| crystal | space group | method | remark | result |
|---|---|---|---|---|
| Hf₃N | P6₃22 | DFT-LDA | - | volume of the unit cell (Z = 2) 131.7 Å³; volume per atom 16.46 Å³ |
| AgFeOF₂ | Imma | r2SCAN meta-GGA | - | volume of the unit cell (Z = 4) 237.0 Å³ |
| TiBiRu₂O₆ | R3 | DFT (PBE) | - | volume of the unit cell (hexagonal axes, 30 atoms) 359.4 Å³ |
| ZrNb₄N₅ | C2/m | r2SCAN meta-GGA | - | volume of the unit cell 221.1 Å³; number of formula units Z 2 |
| GaAs | P4₂/mnm | HSE06 hybrid DFT | - | volume of the unit cell 193.8 Å³; number of atoms in the cell 8; volume per atom 24.23 Å³ |
| orthorhombic BiFeO₃ | - | DFT (PBEsol) | not the ground state; doubtful | volume of the unit cell (20 atoms) 227.1 Å³; volume per atom 11.36 Å³ |
| Cd2SSe | P3m1 | DFT (PBEsol) | - | volume of the unit cell 105.9 Å³; number of formula units Z 1; volume per atom 26.48 Å³ |
| Li₃Fe₃Sb₂O₁₂ | P1 | r2SCAN meta-GGA | - | volume of the unit cell (Z = 1) 206.8 Å³ |
| CaPd₂As₂ | I4/mmm | DFT (PBEsol) | - | volume of the unit cell 186.2 Å³; number of formula units Z 2 |
| NaSr₂CsCl₆ | R3 | DFT (PBEsol) | - | volume of the unit cell (hexagonal axes) 965.1 Å³; number of formula units Z 3 |
| CaAgZn₂ | R-3m | r2SCAN+SOC | - | volume of the unit cell (hexagonal axes) 255.6 Å³; number of atoms in the cell 12 |
| K₄In₁₃Bi₁₀ | I-43m | r2SCAN+rVV10 | - | volume of the unit cell (Z = 2) 1955 Å³; volume per atom 36.21 Å³ |